| Compound | Space group | System | Functional | Remark | Result |
|---|---|---|---|---|---|
| C15H10Br2ClHgN3O | No. 2 | - | r²SCAN+rVV10 | - | calculated band gap 2.09 eV |
| AgGa2Zr | No. 123 | - | PBEsol | doubtful | mean magnitude of the group velocity on the Fermi surface 6.311 10⁵ m/s |
| cesium metaniobate (CsNbO3) | No. 14 | T/K = 600 | r2SCAN | - | median heat-carrier speed in the least thermally conductive direction 0.97 km/s; median relaxation time of heat-carrying phonons along the lowest-κ direction 2.5 ps |
| Si-B-O glass (cation ratio Si:B = 75:25) | - | - | r²SCAN+rVV10 | a learned potential made the glass; the cells have voids | site-averaged B Born charge 2.24 e; site-averaged O Born charge -1.59 e; site-averaged Si Born charge 3.22 e |
| barium calcium tungsten oxide (Ba2CaWO6) | No. 87 | La-on-Ca substitution (La_Ca), growth conditions most conducive to defect formation | r²SCAN with HSE06 band edges | further charges may be stable | formation energy at the VBM for charge state +1 -3.38 eV |
| Hf2MnGa3 | P63/mmc | - | r2SCAN | - | average QTAIM charge of Hf 1.09 e; average QTAIM charge of Mn -0.12 e; average QTAIM charge of Ga -0.69 e |
| As4La2Rh3Sc | No. 115 | - | r2SCAN | - | interband ε_2 at 3 eV 11; interband ε_2 at 5 eV 9.6 |
| rutile platinic oxide | - | - | r2SCAN | - | D(E_F) 0.27 per eV per atom |
| rhombohedral boron monosulfide | - | holes | r²SCAN with spin–orbit coupling | - | Seebeck coefficient at 600 K and a carrier concentration of 1e+18 cm⁻³ 566 μV/K; Seebeck coefficient at 600 K and a carrier concentration of 1e+19 cm⁻³ 368 μV/K; Seebeck coefficient at 600 K and a carrier concentration of 1e+20 cm⁻³ 180 μV/K; Seebeck coefficient at 600 K and a carrier concentration of 1e+21 cm⁻³ 50 μV/K |
| O7ReTb3 | No. 38 | T/K = 300 | r2SCAN | - | phonon frequency below which 50% of the heat is carried 48 cm⁻¹; phonon frequency below which 90% of the heat is carried 173 cm⁻¹ |
| Pd7Pt2 | No. 162 | - | r2SCAN | - | shortest Pd–Pd bond length 2.76 Å; Pd–Pt nearest-neighbor distance 2.77 Å |
| NTa2Ti | No. 129 | - | PBEsol | - | elastic stiffness c33 332.7 GPa; elastic stiffness c44 68.95 GPa; ν_VRH 0.352; polycrystalline longitudinal sound velocity 5.007 km/s; polycrystalline transverse sound velocity 2.391 km/s; Θ_D (elastic) 333.5 K |
| BiPY2 | No. 129 | - | HSE06 | - | average volume per atom 30.4 Å^3/atom |
| sodium yttrium borohydride (NaY(BH4)4) | No. 20 | - | r2SCAN | - | hole effective mass along the a axis 3.0 mₑ; m_h* (∥ c) 9.4 mₑ; effective mass of holes in the b direction 19 mₑ |
| scandium oxide chloride (ScOCl) | No. 59 | S-on-Cl substitution (S_Cl) | r²SCAN+rVV10 with HSE06 band edges | - | zero-phonon line (ZPL) for electron capture at q = 0 3.29 eV; reorganization energy for electron capture by the q = 0 defect 0.92 eV; average phonon energy ⟨ħω⟩ for electron trapping at a defect of charge 0 47 meV; Huang–Rhys factor (lower bound) for electron capture in the 0 charge state 19.4; classical nonradiative multiphonon (NMP) barrier for electron capture in charge state 0 1.53 eV; emission maximum assuming radiative electron capture by a center of charge 0 2.37 eV |
| Ru3Si4W | No. 146 | - | PBEsol | - | lowest zone-center optical phonon frequency (negative if imaginary) 138.3 cm⁻¹ |